MgCdZn2Te4 (P3m1, no. 156) / DFT-PBEsol / cell volume V (8 atoms): 246.4 Å³
Zr2AlAsTe2 (P-4m2) / DFT-PBE / cell volume V (6 atoms): 137.6 Å³